First-principles data

bismuth scandium oxide (BiScO3) [R3c, rhombohedral] by PBEsol → unit cell volume (hexagonal axes) 404.4 Å³, number of atoms in the cell 30
C24H10F24N10Rh2 [P-1, triclinic] by rVV10 → unit cell volume (70 atoms) 842.5 Å³
Y2ZrO2S2 [P6_3/mmc, hexagonal] by r2SCAN → unit cell volume (Z = 2) 238.0 Å³
ordered NiGe0.5Si0.5 [Pmc2_1, orthorhombic] by PBE → unit cell volume 103.8 Å³, number of atoms in the cell 8
2H-WSe2 by PET-OMat-S+D3(BJ) (machine-learned potential) → unit cell volume (6 atoms) 120.0 Å³, volume per atom 19.99 Å³
BaV2As2 [I4/mmm] by r2SCAN → unit cell volume 222.3 Å³, number of atoms in the cell 10
Rb3YBr6 [R-3] by SevenNet-0 (machine-learned potential) → unit cell volume (hexagonal axes, 30 atoms) 1260 Å³
rubidium mercury fluoride (Rb2HgF6) [Fm-3m, cubic] by vdW-DF-cx → unit cell volume 662.0 Å³, number of formula units Z 4, volume per atom 18.39 Å³
K2PdO2 [Immm] by PET-OMAD-S (machine-learned potential) → unit cell volume 159.1 Å³, number of atoms in the cell 10
Li4SnSiS6 [P1, triclinic] by r2SCAN → unit cell volume (12 atoms) 249.0 Å³, volume per atom 20.75 Å³
intermetallic W2NiAl3 [R-3m, rhombohedral] by PBEsol → unit cell volume (hexagonal axes) 244.2 Å³, number of atoms in the cell 18
YSb2O4Cl [P4/mmm, tetragonal] by BLYP+U → unit cell volume (8 atoms) 136.4 Å³
Tl2Cu2ZrS4 [C2/m] by PBEsol → unit cell volume 363.9 Å³, number of formula units Z 2, volume per atom 20.22 Å³
Hf2Ti3Co2Pd13 [P4/mmm] by r2SCAN → unit cell volume 295.4 Å³, number of formula units Z 1, volume per atom 14.77 Å³
Hg2Cr2OF6 [I4_1/amd, tetragonal] by PBE+U → unit cell volume 642.0 Å³, number of formula units Z 4, volume per atom 14.59 Å³
sodium barium sulfide (Na2BaS2) [I4/mmm, tetragonal] by r2SCAN → unit cell volume 246.8 Å³, number of formula units Z 2, volume per atom 24.68 Å³